Calculated properties

Compound  Symmetry  Theory  Result
La3Pt2Cu2Ge4 (lanthanum platinum copper germanide)  Immm  DFT (r2SCAN)  main component Vzz of the EFG tensor at Cu 4.89 ×10²¹ V/m²; copper electric field gradient (EFG) asymmetry parameter 0.50; absolute value of eQV_zz/h at the copper nucleus 26.0 MHz; highest pure quadrupole resonance frequency of copper 13.5 MHz
ZnCrN2 (zinc chromium nitride)  I-42d  DFT (r2SCAN)  Js 0.52 T; spin polarisation at the Fermi level 99 %